Crystal; Symmetry; Method; Unit cell volume (hexagonal axes) [Å³]; Number of formula units Z
rhombohedral Bi2TeSe2; R3m, rhombohedral; r2SCAN+rVV10; 464.4; 3